DFT results

Ni4Sb3Se5 (space group R3) | r²SCAN | C11 158 GPa | C12 56.1 GPa | C13 72.5 GPa | C33 153 GPa | C44 57.4 GPa | C14 6.2 GPa
Mg1 Se4 Sr3 (space group P4/mmm, No. 123) | PET-MAD-S 1.6 (machine-learned potential) | incompressibility 48 GPa
Al1 Ga2 Sr1 (space group Pnma, No. 62) | r²SCAN | density of electronic states at εF 0.27 per eV per atom
Cr1 Mg2 N4 Zn1 (space group I4̄2m, No. 121), valence-band holes | HSE06+SOC | largest ratio of power factor to scattering time at 300 K 32 ×10¹⁰ W/(m K² s) | largest ratio of power factor to scattering time at 600 K 62 ×10¹⁰ W/(m K² s) | largest ratio of power factor to scattering time at 900 K 78 ×10¹⁰ W/(m K² s)